Computed values

cadmium zirconate (R-3c)
functional: N12
volume of the conventional unit cell (hexagonal axes): 382.0 Å³
number of atoms in the cell: 30
volume per atom: 12.73 Å³

NiAl2O5 (P21/m)
functional: r2SCAN+U
volume of the conventional unit cell: 313.6 Å³
number of atoms in the cell: 32

Ca2Ag17 (R-3m)
functional: DFT (r2SCAN)
volume of the conventional unit cell (hexagonal axes): 1113 Å³
number of formula units Z: 3
volume per atom: 19.53 Å³

ZnIrSr2 (R3m)
functional: DFT-PBEsol
volume of the conventional unit cell (hexagonal axes): 377.4 Å³
number of atoms in the cell: 12

Al3Sc2La (P4/mmm)
functional: r2SCAN+SOC
volume of the conventional unit cell: 131.1 Å³
number of formula units Z: 1

ZnSrBa2S4 (Cmmm)
functional: DFT-PBEsol
volume of the conventional unit cell: 444.9 Å³
number of formula units Z: 2
volume per atom: 27.81 Å³

NaGeP (P63mc)
functional: DFT-PBEsol
volume of the conventional unit cell (Z = 2): 128.3 Å³

VCsS2 (I-42d)
functional: DFT-PBE
volume of the conventional unit cell (16 atoms): 485.8 Å³

AlPd5Ge (P4/mmm)
functional: DFT (r2SCAN)
volume of the conventional unit cell (7 atoms): 106.9 Å³

hcp Ag (P63/mmc)
functional: RPBE
volume of the conventional unit cell: 37.39 Å³
number of atoms in the cell: 2

TiHfS2Se2 (Pm)
functional: HSE06+D3
volume of the conventional unit cell: 269.5 Å³
number of formula units Z: 2

GaCo2V (Fm-3m)
functional: PET-OMat-S (machine-learned potential)
volume of the conventional unit cell (Z = 4): 191.4 Å³

BaB2C16 (C2/m)
functional: DFT (r2SCAN)
volume of the conventional unit cell (Z = 2): 511.5 Å³

scandium aluminate (R3m)
functional: PET-MAD-S 1.6 (machine-learned potential)
volume of the conventional unit cell (hexagonal axes): 155.5 Å³
number of formula units Z: 3
volume per atom: 10.37 Å³

Np3YLi4Se8 (R-3m)
functional: DFT (r2SCAN)
volume of the conventional unit cell (hexagonal axes): 1169 Å³
number of atoms in the cell: 48

Ag2ZnSiS4 (I-4)
functional: r2SCANh
volume of the conventional unit cell: 332.5 Å³
number of atoms in the cell: 16

Y2MgN (P63/mmc)
functional: DFT (r2SCAN)
volume of the conventional unit cell (Z = 2): 177.0 Å³
volume per atom: 22.12 Å³

VEr8Eu7Te16 (R-3m)
functional: r2SCAN+rVV10
volume of the conventional unit cell (hexagonal axes): 2874 Å³
number of atoms in the cell: 96

Ni7Co2Fe3 (Pmmm)
functional: EAM (force field)
volume of the conventional unit cell (Z = 1): 133.6 Å³

cadmium aluminate (Imma)
functional: MACE-MPA-0 (machine-learned potential)
volume of the conventional unit cell (28 atoms): 305.6 Å³

Al4Ni2PtHf (R3m)
functional: DFT-PBEsol
volume of the conventional unit cell (hexagonal axes): 347.9 Å³
number of formula units Z: 3

PtSn2HfSe8 (P3m1)
functional: r2SCAN+rVV10
volume of the conventional unit cell: 298.8 Å³
number of formula units Z: 1
volume per atom: 24.90 Å³

NiRhTa (P63/mmc)
functional: DFT (LDA)
volume of the conventional unit cell: 80.36 Å³
number of formula units Z: 2

CoRu5W2 (Amm2)
functional: DFT-PBEsol
volume of the conventional unit cell (Z = 2): 215.6 Å³